Calculated properties

BaZn<sub>2</sub>GeSi (space group I4mm, no. 107) by GGA-PBEsol => intrinsic resistivity at 300 K 29 μΩ cm
Na2Se (space group Pnma) by r2SCAN+rVV10 => net spin moment 0.0 Bohr magnetons per atom